According to r2SCAN, Sc2BaS4 (space group Cmcm) has a per-axis rms displacement of Ba atoms from equilibrium at 298 K of 0.095 Å, a per-axis rms displacement of Sc atoms from equilibrium at 298 K of 0.089 Å and a per-axis rms displacement of S atoms from equilibrium at 298 K of 0.090 Å.